DFT results

compound; symmetry; case; theory; remark; result
InAlBi2; P-4m2; -; r2SCAN+rVV10; with spin-orbit coupling; decomposition energy (negative if stable) 42 meV atom⁻¹
VZn2O4; Imma; -; r2SCAN+U; -; "F_vib(50 K) 64 meV atom⁻¹; F_vib(100 K) 62 meV atom⁻¹; F_vib(200 K) 54 meV atom⁻¹; F_vib(298 K) 37 meV atom⁻¹; F_vib(600 K) -50 meV atom⁻¹; F_vib(1000 K) -220 meV atom⁻¹"
Fe2Zr4N; Fd-3m; -; r²SCAN; -; "F_vib(50 K) 39 meV atom⁻¹; F_vib(100 K) 36 meV atom⁻¹; F_vib(200 K) 21 meV atom⁻¹; F_vib(298 K) -5 meV atom⁻¹; F_vib(600 K) -125 meV atom⁻¹; F_vib(1000 K) -343 meV atom⁻¹"
ZrTi4; I4/m; -; PBEsol; -; B_0 109 GPa
GeBiTe3; R-3; on the lattice of SiBiTe3; B1WC; -; calculated direct gap E_g,dir 1.090 eV
Al8SiO14; Pmc21; -; r²SCAN; -; calculated E_P at the smallest direct gap 0.03 eV
Al3PtZr3Si2; P-62m; -; optB86b-vdW; -; average DOS within approximately ±0.2 eV of the Fermi level 0.831 states/eV per atom
ZrTiMn2; Fm-3m; double counting: fixed, bands: pbesol, kelvin: 600; PBEsol+DMFT at 600 K with a fixed double counting, paramagnetic; -; "charge gap of the paramagnetic DMFT solution 0.0 eV; mass enhancement m*/m from DFT+DMFT 2.00; DMFT Sommerfeld coefficient per mole of formula units 33.1 mJ/(mol K²); largest long-lived local moment along one axis in paramagnetic DMFT 1.19 μB; maximum DMFT instantaneous local moment √⟨m_z²⟩ 2.34 μB"